[r²SCAN] orthorhombic NbPt4V (space group Pmmm): DOS at E_F = 0.49 per eV per atom